First-principles data

r²SCAN+rVV10 run on SrSbAs (P2₁/m) finished: nearest-neighbour spacing d(As–As) = 2.54 Å, nearest-neighbour spacing d(Sb–Sb) = 2.89 Å, distance between the nearest strontium and arsenic atoms = 3.27 Å